Computed values

[r2SCAN meta-GGA] tetragonal LaIrGeSi2 (I4mm): energy above the convex hull = 0.0 meV/atom, atomization energy per atom = 5.72 eV per atom, density of states at the Fermi level = 0.28 per eV per atom, γ_band = 3.35 mJ/(mol K²), crystallographic density Dx = 8.14 g/cm³, energy of formation including the spin-orbit interaction = -0.859 eV per atom
[r2SCAN meta-GGA] tetragonal YbRh2Ge2 (I4/mmm): energy above the convex hull = 0.0 meV/atom, atomization energy per atom = 5.04 eV per atom, density of states at the Fermi level = 0.49 per eV per atom, γ_band = 5.80 mJ/(mol K²), crystallographic density Dx = 9.95 g/cm³, energy of formation including the spin-orbit interaction = -0.909 eV per atom
[PBEsol+DMFT] W5TiN6 (P3m1): Sommerfeld constant = 11.84 mJ/(mol K²)
[r2SCAN meta-GGA] tetragonal ZrTi4Rh5 (P4/mmm): energy above the convex hull = 35 meV/atom, atomization energy per atom = 5.97 eV per atom, density of states at the Fermi level = 0.96 per eV per atom, γ_band = 22.7 mJ/(mol K²), crystallographic density Dx = 8.64 g/cm³
[PBEsol+DMFT] hexagonal PdNi5 (P-62m): Sommerfeld constant = 164.46 mJ/(mol K²)
[r2SCAN, harmonic, at constant volume] Ca3Cd2As2Se2 (R-3m): lattice specific heat at 298 K in the harmonic approximation (r2SCAN) = 216.0 J/(mol K)
[r2SCAN meta-GGA] Mg3WIr4 (P4/mmm): energy above the convex hull = 0.0 meV/atom, atomization energy per atom = 5.62 eV per atom, density of states at the Fermi level = 0.16 per eV per atom, γ_band = 3.04 mJ/(mol K²), crystallographic density Dx = 14.42 g/cm³, energy of formation including the spin-orbit interaction = -0.404 eV per atom
[r2SCAN+rVV10] orthorhombic Ba2SeS (Pmmn): constant-volume heat capacity (Cv, 50 K) = 46.8 J/(mol K), constant-volume heat capacity (Cv, 100 K) = 78.8 J/(mol K), constant-volume heat capacity (Cv, 200 K) = 93.6 J/(mol K), constant-volume heat capacity (Cv, 298 K) = 96.8 J/(mol K), constant-volume heat capacity (Cv, 600 K) = 99.2 J/(mol K), constant-volume heat capacity (Cv, 1000 K) = 99.6 J/(mol K)
[r2SCAN+rVV10] tetragonal BaCaBi (P4/nmm): energy above the convex hull = 70 meV/atom, atomization energy per atom = 3.31 eV per atom, density of states at the Fermi level = 0.33 per eV per atom, γ_band = 2.34 mJ/(mol K²), crystallographic density Dx = 5.53 g/cm³, energy of formation including the spin-orbit interaction = -0.958 eV per atom
[PBEsol+DMFT] trigonal Ni7Al2 (P-3m1): Sommerfeld constant = 26.568 mJ/(mol K²)
[r2SCAN+rVV10] hexagonal HgP2 (P63/mmc): constant-volume heat capacity (Cv, 50 K) = 32.1 J/(mol K), constant-volume heat capacity (Cv, 100 K) = 44.4 J/(mol K), constant-volume heat capacity (Cv, 200 K) = 59.4 J/(mol K), constant-volume heat capacity (Cv, 298 K) = 66.3 J/(mol K), constant-volume heat capacity (Cv, 600 K) = 72.3 J/(mol K), constant-volume heat capacity (Cv, 1000 K) = 73.8 J/(mol K)
[r2SCAN+U] fergusonite cerium niobate (CeNbO4): phonon entropy Sph(50 K) = 9.6 J/(mol K), phonon entropy Sph(100 K) = 34.8 J/(mol K), phonon entropy Sph(200 K) = 86.4 J/(mol K), phonon entropy Sph(298 K) = 129.0 J/(mol K), phonon entropy Sph(600 K) = 219.6 J/(mol K), phonon entropy Sph(1000 K) = 292.8 J/(mol K)
[PET-OMAD-S (machine-learned potential)] tetragonal Ca4P2O (I4/mmm): lowest zone-centre optic mode frequency (negative when imaginary) = 103.3 cm^-1, mean linear expansion coefficient α at room temperature = 16.23 10⁻⁶/K, linear thermal expansion coefficient perpendicular to the c axis at room temperature = 11.57 10⁻⁶/K, linear thermal expansion coefficient parallel to the c axis at room temperature = 25.56 10⁻⁶/K, Grüneisen constant γ at room temperature = 1.746, heat capacity at constant pressure (300 K) = 162.12 J/(mol K)
[PBEsol+DMFT] Sc2Mn4SiGeC2 (Amm2): Sommerfeld constant = 84.05 mJ/(mol K²)
[r2SCAN+rVV10] rhombohedral BaSrTeSe (R3m): phonon entropy Sph(50 K) = 30.4 J/(mol K), phonon entropy Sph(100 K) = 79.2 J/(mol K), phonon entropy Sph(200 K) = 142.4 J/(mol K), phonon entropy Sph(298 K) = 180.8 J/(mol K), phonon entropy Sph(600 K) = 250.0 J/(mol K), phonon entropy Sph(1000 K) = 300.8 J/(mol K)
[PBEsol+DMFT] tetragonal Ti4FeZn (P4/mmm), (110) slab, 4.2 Å film: Sommerfeld constant = 44.460 mJ/(mol K²)